Calculated properties

## Ca₂HfZrGe₂O₁₀ (No. 2)
r²SCAN results
remark: doubtful: two programs disagree under PBEsol
hole mass (harmonic mean over directions): 1.067 m_e

## LaPO₄ (No. 88)
r2SCAN+D3(BJ)-ATM results
hole mass (harmonic mean over directions): 2.583 m_e

## BeMg₃SeTeS₂ (No. 8)
r²SCAN results
remark: doubtful
hole mass (harmonic mean over directions): 0.591 m_e

## K₃Au₃P₂ (No. 166)
GAM results
hole mass (harmonic mean over directions): 0.733 m_e

## ZnLuNO (No. 51)
r²SCAN results
hole mass (harmonic mean over directions): 0.694 m_e

## C₂₂H₁₀Cl₄N₂ (No. 2), at 6 GPa
rVV10 results
remark: doubtful
hole mass (harmonic mean over directions): 1.310 m_e

## CsTlMg₂Sb₂ (No. 164)
r²SCAN results
hole mass (harmonic mean over directions): 0.512 m_e

## Ge2H4O2SSe (Pc), at 4 GPa
rVV10 results
hole mass (harmonic mean over directions): 1.004 m_e